Computed values

compound; symmetry; system; functional; remark; result
CaCrBr₆; R-3; -; DFT-HSE06; doubtful: the run may have ended in a false, metastable or unconverged electronic or spin state; "near-Fermi-level density of states (DOS, window half-width ≈ 0.2 eV) 0.424 states/eV per atom; spin polarisation of the electronic states near the Fermi level 99.37 %; elastic modulus C44 -0.35 GPa"
Nb₂NiAs; P2₁/m; -; DFT-PBEsol; -; near-Fermi-level density of states (DOS, window half-width ≈ 0.2 eV) 0.627 states/eV per atom
ZrCuSn; P63mc; +0.5% biaxial strain in the (0001) plane; DFT-HSE06; -; "near-Fermi-level density of states (DOS, window half-width ≈ 0.2 eV) 0.369 states/eV per atom; strain energy per atom 0.647 meV per atom; direction-averaged in-plane stress σip (positive for tension) 1.200 GPa"
PtZn₂Ga; P4/mmm; -; HISS; -; near-Fermi-level density of states (DOS, window half-width ≈ 0.2 eV) 0.175 states/eV per atom
MoMn2Al; Fm-3m; -3% biaxial strain in the (001) plane; DFT-PBEsol; -; "near-Fermi-level density of states (DOS, window half-width ≈ 0.2 eV) 0.819 states/eV per atom; average band velocity magnitude at EF 2.438 10⁵ m/s; spin polarisation of the electronic states near the Fermi level -58.90 %; largest single-site spin moment (m_max) 0.595 Bohr magnetons; strain energy per atom 28.16 meV per atom; direction-averaged in-plane stress σip (positive for tension) -12.16 GPa"
Ta₂NiIrPt₂Zn₂; C222; (001) biaxial strain, ε∥ = +1.6%, ε⊥ = 0; r2SCAN+rVV10; -; "near-Fermi-level density of states (DOS, window half-width ≈ 0.2 eV) 0.596 states/eV per atom; strain energy per atom 12.83 meV per atom; direction-averaged in-plane stress σip (positive for tension) 8.486 GPa"
ScAuIn₅; P4/mmm; -; DFT (LDA); -; near-Fermi-level density of states (DOS, window half-width ≈ 0.2 eV) 0.460 states/eV per atom
PdNiAuIn; Pmmm; -3% biaxial strain in the (001) plane; DFT-PBEsol; -; "near-Fermi-level density of states (DOS, window half-width ≈ 0.2 eV) 0.289 states/eV per atom; strain energy per atom 21.89 meV per atom; direction-averaged in-plane stress σip (positive for tension) -8.152 GPa"
La₃As₂Se; Immm; -; HISS; -; near-Fermi-level density of states (DOS, window half-width ≈ 0.2 eV) 0.238 states/eV per atom
Mg₄Zn₂In; R-3m; -; BEEF-vdW; -; near-Fermi-level density of states (DOS, window half-width ≈ 0.2 eV) 0.400 states/eV per atom
(110)-oriented ScHfIr₂ surface; P4/mmm; 4.4 Å thick film; HISS; doubtful; near-Fermi-level density of states (DOS, window half-width ≈ 0.2 eV) 0.553 states/eV per atom
NiAs-type IrSn; -; -1.5% biaxial strain parallel to (11-20); DFT-HSE06; -; "near-Fermi-level density of states (DOS, window half-width ≈ 0.2 eV) 0.286 states/eV per atom; average band velocity magnitude at EF 10.32 10⁵ m/s; strain energy per atom 6.179 meV per atom; direction-averaged in-plane stress σip (positive for tension) -3.287 GPa"